Simulation summary

When β-Al0.25In0.5Ga1.25O3/β-In0.25Ga1.75O3 on β-Ga2O3(010) is calculated with a dielectric-dependent hybrid + spin-orbit coupling (remark: this method failed a lab check: barrier for holes), the VBM of β-Al0.25In0.5Ga1.25O3 relative to β-In0.25Ga1.75O3 is 0.170 eV.
When a (110) thin film of CaLaZnIn (about 8 Å thick, with Sr for the outermost Ca) is calculated with DFT (r2SCAN), the density of states within about 0.2 eV of the Fermi energy is 0.540 states/eV per atom.
We ran r2SCAN + spin-orbit coupling on hole-type charge carriers in Ag2ZnGeSe4 (I-4) (remark: The undoped crystal's own electrons and holes change the coefficient by 10 μV/K or more up to 10¹⁹ per cm³ at 900 K, and the second set's often at heavier doping and lower temperature too. Those values, of which some even have their sign reversed, hang on the gap, and on giving electrons and holes the same relaxation time. r2SCAN usually makes a gap too narrow. HSE06 gives these bands a gap of 1.23 eV) and found that its Seebeck coefficient S at T = 600 K and doping concentration 1e+18 cm⁻³ is 613 μV/K, its Seebeck coefficient S at T = 600 K and doping concentration 1e+19 cm⁻³ is 425 μV/K, its Seebeck coefficient S at T = 600 K and doping concentration 1e+20 cm⁻³ is 248 μV/K and its Seebeck coefficient S at T = 600 K and doping concentration 1e+21 cm⁻³ is 117 μV/K.
We ran DFT (LDA) on Cd2Pb2S2SeTe (Amm2) and found that its volume is 30.0 Å³/atom.
We ran DFT (r2SCAN) on KGd(CO3)2 (C2/c) and found that its vibrational Helmholtz free energy at 50 K is 97 meV per atom, its vibrational Helmholtz free energy at 100 K is 94 meV per atom, its vibrational Helmholtz free energy at 200 K is 83 meV per atom, its vibrational Helmholtz free energy at 298 K is 64 meV per atom, its vibrational Helmholtz free energy at 600 K is -23 meV per atom and its vibrational Helmholtz free energy at 1000 K is -189 meV per atom.
When Rb3Ta3O6(BO3)2 (P-62m) is calculated with r2SCAN shifted to the HSE06 gap, the refractive index at 589 nm (E ⊥ c) is 1.97 and the index of refraction along c at a wavelength of 589 nm is 2.00.
When TlBa2LaCu2O7 (Pmm2) is calculated with DFT (r2SCAN), the magnitude of m_s(Cu) with SOC is 0.49 μ_B.
When SrCoAs2O7 (P21/c) (at 300 K) is calculated with r2SCAN+U, the median phonon MFP for thermal transport is 26 nm, the v_median of heat-carrying phonons is 2.5 km s⁻¹ and the median lifetime of heat-carrying phonons is 9.1 ps.